First-principles data

With r2SCAN+U, we obtain for Ni$_3$Fe(PO$_4$)$_4$ (No. 6) an average volume per atom of 10.8 Å^3/atom.
With r²SCAN, we obtain for Ta$_2$NbMo$_3$ (No. 166) a D(E) averaged from about 0.4 eV below to about 0.4 eV above E$_F$ of 0.710 states/eV per atom.
With r2SCAN with HSE06 band edges, we obtain for the TiSi/Si(111) metal-semiconductor junction, with Se segregation (remark: this method failed its lab check) an n-type SBH of 0.31 eV and a p-type SBH of 0.81 eV.
With r²SCAN, we obtain for Pd$_3$Ag$_2$As$_2$ (No. 12) a mean atoms-in-molecules (AIM) charge on Pd of -0.12 e, a mean atoms-in-molecules (AIM) charge on Ag of 0.16 e and a mean atoms-in-molecules (AIM) charge on As of 0.02 e.
With r2SCAN+rVV10, we obtain for TaRuTe$_4$ (No. 31) an elastic tensor component C$_{11}$ of 95.3 GPa, an elastic tensor component C$_{12}$ of 46.1 GPa, an elastic tensor component C$_{13}$ of 29.0 GPa, an elastic tensor component C$_{22}$ of 116 GPa, an elastic tensor component C$_{23}$ of 19.9 GPa and an elastic tensor component C$_{33}$ of 39.0 GPa.
Calculations on Na(100) on a Hf$_3$AlN(021) substrate, lattice match 2 with r2SCAN+rVV10 yield a work of separation of 1.14 J/m², a shortest interatomic distance across the interface of 3.05 Å and a ΔΦ (Na relative to Hf$_3$AlN) of -1.58 eV.
Calculations on TaAl$_{14}$ (No. 136) with r²SCAN yield an electronic density of states at the Fermi level N(E$_F$) of 0.36 per eV per atom.
Calculations on Sc4NiRh2 (R-3m) with r²SCAN yield a mean atoms-in-molecules (AIM) charge on Sc of 1.47 e, a mean atoms-in-molecules (AIM) charge on Ni of -1.19 e and a mean atoms-in-molecules (AIM) charge on Rh of -2.35 e.
Calculations on Sr$_2$Ca$_3$ (No. 72) with r²SCAN yield a net magnetic moment μ of 0.12 μ_B/atom.
Calculations on an iodine substitutional on chlorine (ICl) in LuWO$_4$Cl (No. 2) (1 of 4 replaced) with LDA (remark: doubtful: it includes the strain energy of another functional's geometry) yield a substitution energy E$_{sub}$ of 1.04 eV.
Calculations on Sc$_2$MoO$_6$ (No. 14) with r²SCAN yield a ΔH$_f$ of -3.07 eV per atom.
With HSE06, we obtain for MnIrO$_4$ (No. 30) a computed minimum vertical gap between the valence and conduction bands of 0.57 eV.